Crystal	Symmetry	Case	Theory	Remark	Result
LiBa<sub>2</sub>GaS<sub>4</sub>	#11	hole carriers	HSE06 + spin-orbit coupling	-	thermopower at 600 K for a doping level of 1e+18 cm⁻³ 625 uV/K; thermopower at 600 K for a doping level of 1e+19 cm⁻³ 427 uV/K; thermopower at 600 K for a doping level of 1e+20 cm⁻³ 234 uV/K; thermopower at 600 K for a doping level of 1e+21 cm⁻³ 73 uV/K
CoPdMn<sub>2</sub>	#166	-	HSE	doubtful	cell volume per atom 15.0 Å³/atom
HgSnS	#156	-	r²SCAN+rVV10	-	energy above the ground-state hull 133 meV/atom; cohesion energy 2.64 eV/atom; ρ 6.76 g cm⁻³; E<sub>form</sub> (SOC) -0.184 eV/atom
Ti<sub>4</sub>TaV<sub>3</sub>Mn<sub>2</sub>	#38	+3% uniaxial strain along [100]	r²SCAN	-	minimum optical phonon frequency ω<sub>min</sub> at the Γ point (imaginary modes negative) 78.39 cm⁻¹